First-principles data

formula & symmetry & system & functional & remark & formation energy from the elements [eV per atom] & expt. \\
\hline
Ag2Rh3O8 & C2/m & - & r2SCAN & - & -0.6 & - \\
MgNi2V2O8 & Cmce & - & r2SCAN & - & -2.3 & - \\
V2Mn4Ga3C3 & C2/c & - & r2SCAN & - & -0.3 & - \\
filled skutterudite SrFe$_4$P$_{12}$ & - & - & r2SCAN & - & -0.5 & - \\
PbY$_2$I$_2$ & R$\bar{3}$m & - & r²SCAN+rVV10 & - & -1.3 & - \\
In2Al3GaAs4Sb2 & Cm & - & LDA & - & -0.2 & - \\
CdBeSeTe & P3m1 & - & LDA & doubtful: it includes the strain energy of another functional's geometry & -0.4 & - \\
Pt$_6$GaSb & P4/mmm & - & r2SCAN & - & -0.3 & - \\
MnCo$_2$Ga$_8$ & Cmmm & - & PET-OMat-S (machine-learned potential) & - & -0.2 & - \\
Tl$_3$RhF$_7$ & P1 & - & r²SCAN+rVV10 & - & -1.9 & - \\
YMg$_{30}$MnO$_{32}$ & P4/mmm & - & r²SCAN+U & - & -3.0 & - \\
Ni2ZrGe & Pnma & - & r2SCAN & - & -0.6 & - \\
BaMoO$_4$ & I4$_1$/amd & - & r²SCAN-L & - & -2.7 & BaMoO4 (tetragonal, I41/a): formation enthalpy -2.657 eV/atom \\
PbHg$_2$ZnTe$_4$ & R3m & - & PET-OMAD-S+D3(BJ) (machine-learned potential) & - & -0.1 & - \\
L12 ZrRh$_3$ & - & - & HSE06+D3 & - & -0.9 & - \\
K$_2$CdSn & Cmcm & - & PBEsol & - & -0.2 & - \\
Cs$_3$Tl$_2$Br$_5$Cl$_2$ & I4/mmm & - & r²SCAN+rVV10 & - & -1.5 & - \\
V2Si2O7 & Fd-3m & - & r²SCAN+U & - & -2.8 & - \\
zinc blende CrTe & - & - & r2SCAN & - & -0.2 & - \\
BaSrAl$_2$ & Amm2 & - & r2SCAN & - & -0.2 & - \\
ScGaGe$_2$ & Cmcm & - & r2SCAN & - & -0.4 & - \\
MgCdHg$_2$Se$_4$ & P3m1 & P3m1 site ordering, fraction of unlike pairs = 10% & SCAN+rVV10 & doubtful: it includes the strain energy of another functional's geometry & -0.6 & - \\
Cu$_5$RhPt$_2$ & P3m1 & - & r²SCAN-L & doubtful: it includes the strain energy of another functional's geometry & 0.0 & - \\
2H beta-CuCNS & - & - & PBEsol & - & 0.2 & - \\